{"formula": "ScBi3Ru2O9", "sg": "C2/m, no. 12", "case": "pressure: 10 GPa", "xc": "r2SCAN", "net magnetic moment [μB/atom]": 0.15}
{"formula": "Zn4P6N12S", "sg": "I-43m", "xc": "HSE06", "theoretical least direct gap [eV]": 5.98, "theoretical band gap with spin-orbit coupling [eV]": 5.83}
{"formula": "CeN", "sg": "Fm-3m, no. 225", "xc": "r2SCAN", "net magnetic moment [μB/atom]": 0.34}
{"formula": "Rb3CuF5", "sg": "P4/mbm, no. 127", "xc": "r²SCAN+U", "site moments (Cu) [μB]": 0.75}
{"formula": "Ir2Si/Si(001) stack, with F segregation", "xc": "r2SCAN", "interface energy [J/m²]": -0.71}
{"formula": "CaTa4O11", "sg": "P6322", "case": "at 300 K", "xc": "r2SCAN", "lattice thermal conductivity [W/(m K)]": 2.5, "isotopically pure lattice thermal conductivity [W/(m K)]": 2.5, "lattice thermal conductivity in 100 nm grains [W/(m K)]": 2.0, "lattice thermal diffusivity [mm²/s]": 1.0, "isochoric heat capacity [MJ/(m³ K)]": 2.42, "heat capacity weighted anharmonic linewidth percent of frequency": 3.3}
{"formula": "ordered In0.25Ga0.25Al0.5P0.5Sb0.5", "sg": "P2, no. 3", "case": "under biaxial strain of +1.2% in the (001) plane", "xc": "PET-OMat-S (machine-learned potential)", "lowest optical phonon at the zone centre (negative if imaginary) [cm⁻¹]": 56.14}
{"formula": "K6OS2", "sg": "P21/c, no. 14", "xc": "r²SCAN+rVV10", "nearest neighbours (K–O) [Å]": 2.49, "nearest neighbours (K–S) [Å]": 3.15}
{"formula": "NaCaIrH6", "sg": "P4/nmm, no. 129", "case": "(001) biaxial strain, ε∥ = +1.6%, ε⊥ = 0", "xc": "HSE06+BSE", "refractive index at 589 nm with excitons": 2.115}
{"formula": "TaVC", "sg": "P3m1, no. 156", "xc": "PBEsol", "net magnetic moment [μB/atom]": 0.00}
{"formula": "Sc3Sb2Te", "sg": "Immm, no. 71", "case": "migration of the Sc vacancy, path: the easiest that leads in all three directions", "xc": "r²SCAN+rVV10 on a learned potential's paths", "migration barrier in all three directions [eV]": 2.17}
{"formula": "rutile (TiO2)", "xc": "HSE06", "theoretical least direct gap [eV]": 3.39, "measured": "smallest direct gap 3.2 eV (rutile)"}
{"formula": "K2BiGaI6", "sg": "R3, no. 146", "xc": "r²SCAN+rVV10", "energy above hull [meV/atom]": 78, "cohesive energy [eV/atom]": 2.53, "density [g/cm³]": 4.29, "formation energy with spin-orbit coupling [eV/atom]": -0.882}
{"formula": "Zr2CuSi4", "sg": "Cmcm", "case": "(001) surface, ending in Zr2CuSi4 over Zr2CuSi4", "xc": "r2SCAN", "tensile surface stress averaged over directions [N/m]": 1.2}
{"formula": "La2O2(O2)", "sg": "C2/m, no. 12", "xc": "r2SCAN", "vibrational free energy (50 K) [meV/atom]": 53, "vibrational free energy (100 K) [meV/atom]": 51, "vibrational free energy (200 K) [meV/atom]": 40, "vibrational free energy (298 K) [meV/atom]": 20, "vibrational free energy (600 K) [meV/atom]": -81, "vibrational free energy (1000 K) [meV/atom]": -271}
{"formula": "K3SiH7", "sg": "C2/m, no. 12", "xc": "r2SCAN", "hole mass (at 9° from [101]) [m_e]": 0.79, "hole mass (along b) [m_e]": 0.93, "hole mass (at 24° from [10−1]) [m_e]": 2.0}